Simulation summary

PtNi2Ga intermetallic (P4/mmm, tetragonal) by MACE-MPA-0 (machine-learned potential) => unit cell volume (4 atoms) 51.42 Å³
Ag16BiAl7B8O32 (I-4, tetragonal) by HSE06 => unit cell volume 1436 Å³, number of atoms in the cell 128, volume per atom 11.22 Å³
Ga2Al2NP3 (C2, monoclinic) by PET-OMAD-S (machine-learned potential) => unit cell volume (16 atoms) 278.6 Å³
ScCu4Sn (F-43m) by r2SCAN => unit cell volume (24 atoms) 348.0 Å³
CaSb4Te7 (P-3m1) by r2SCAN => unit cell volume (12 atoms) 408.7 Å³
lithium copper tin selenide (LiCuSnSe3) (Cm, monoclinic) by HSE06 => unit cell volume (Z = 2) 295.1 Å³
Tb2C2Te (C2/c, monoclinic) by HSE06 => unit cell volume (20 atoms) 404.0 Å³
LaNi2SbC (Cmcm, orthorhombic) by MACE-MPA-0 (machine-learned potential) => unit cell volume 342.3 Å³, number of formula units Z 4
Pa2Co2Al intermetallic (P4/mbm, tetragonal) by r2SCAN => unit cell volume 176.3 Å³, number of atoms in the cell 10
rubidium potassium lutetium bromide (Rb2KLuBr6) (Fm-3m, cubic) by r2SCAN+rVV10 => unit cell volume 1514 Å³, number of formula units Z 4
wurtzite magnesium telluride by revPBE+D3 => unit cell volume 129.7 Å³, number of formula units Z 2
lead bismuth selenide (Pb12Bi2Se15) (I4/m, tetragonal) by r2SCAN+rVV10 => unit cell volume 1709 Å³, number of formula units Z 2, volume per atom 29.47 Å³
yttrium manganese boride (Y3MnB7) (Cmcm, orthorhombic) by r2SCAN => unit cell volume (Z = 4) 504.7 Å³
GeSiC2 (R3m, rhombohedral) by PET-OMAD-S (machine-learned potential) => unit cell volume (hexagonal axes, 12 atoms) 133.2 Å³
HfCuAg3Zn intermetallic (R3m, rhombohedral) by PET-OMat-S (machine-learned potential) => unit cell volume (hexagonal axes) 312.7 Å³, number of formula units Z 3, volume per atom 17.37 Å³
Ni2GeSi (P2_1, monoclinic) by PBEsol => unit cell volume 95.29 Å³, number of formula units Z 2
Na5InF8 (I-4) by HSE06 => unit cell volume 331.4 Å³, number of formula units Z 2, volume per atom 11.83 Å³
Nb8Ag intermetallic (I4/mmm, tetragonal) by HSE06 => unit cell volume 321.1 Å³, number of atoms in the cell 18
lanthanum ruthenium carbide (LaRuC2) (Cmcm, orthorhombic) by PET-OMAD-S (machine-learned potential) => unit cell volume (16 atoms) 229.6 Å³, volume per atom 14.35 Å³
cesium gold bromide (Cs4AuBr3) (Cmmm, orthorhombic) by r2SCAN+D4 => unit cell volume 769.3 Å³, number of atoms in the cell 16, volume per atom 48.08 Å³
TiIn2Ge (P21/c) by r2SCAN => unit cell volume 1724 Å³, number of formula units Z 20
KNaCa2Bi2 intermetallic (P4mm, tetragonal) by r2SCAN+rVV10 => unit cell volume 228.3 Å³, number of formula units Z 1
thallium copper silver sulfide (Tl2CuAgS2) (P-4m2, tetragonal) by r2SCAN+rVV10 => unit cell volume 131.3 Å³, number of atoms in the cell 6, volume per atom 21.88 Å³
Al6N5As (Cm) by r2SCAN => unit cell volume (24 atoms) 288.9 Å³
MnNi5 intermetallic (C2/m, monoclinic) by PBEsol => unit cell volume (12 atoms) 127.6 Å³
hafnium zirconium vanadium nitride (HfZrVN3) (P3m1, trigonal) by PBE+D3(BJ) (remark: doubtful) => unit cell volume 63.86 Å³, number of formula units Z 1
iron(III) arsenate (Cmmm, orthorhombic) by r2SCAN+U => unit cell volume 118.3 Å³, number of formula units Z 2
Mg2LaZn4 intermetallic (I4/mmm, tetragonal) by vdW-DF3-opt2 => unit cell volume (14 atoms) 267.3 Å³, volume per atom 19.09 Å³
Heusler Co2NbAl by r2SCAN => unit cell volume 209.1 Å³, number of atoms in the cell 16
Na8Mg9Al6SiP16 (P1) by HSEsol => unit cell volume 818.0 Å³, number of atoms in the cell 40
vanadium niobium oxide (VNbO4) (P-42_1m, tetragonal) by CHGNet 0.3.0 (machine-learned potential) => unit cell volume 138.9 Å³, number of atoms in the cell 12
BaCa2CuSi2O8 (P-3m1, trigonal) by r2SCAN => unit cell volume 174.2 Å³, number of formula units Z 1, volume per atom 12.44 Å³